alpha-Tl<sub>4</sub>CrI<sub>6</sub> | r2SCAN+U+rVV10 | m(Cr): 3.72 μB
tetragonal K<sub>2</sub>Ba<sub>2</sub>OTe<sub>2</sub> [I4/mmm] | G₀W₀@HSE06 | lowest direct QP gap from one-shot GW starting from HSE06: 4.44 eV | difference between the lowest direct and fundamental band gaps (E<sub>dir</sub> − E<sub>g</sub>) from G₀W₀ on top of HSE06: 0.14 eV
trigonal Ba<sub>2</sub>RhBi<sub>6</sub> [P-3m1] | r2SCAN+rVV10 | electric field gradient V<sub>zz</sub> at Bi: 37.5 ×10²¹ V/m² | η<sub>Q</sub>(Bi): 0.03 | Bi quadrupolar coupling magnitude: 382 MHz | highest NQR transition frequency for Bi: 63.7 MHz
Si2GeSn [Pmm2], +3% biaxial strain in the (001) plane | GFN1-xTB (tight binding) (remark: without LO-TO splitting) | highest phonon wavenumber at q = 0 (without LO–TO splitting): 432 cm-1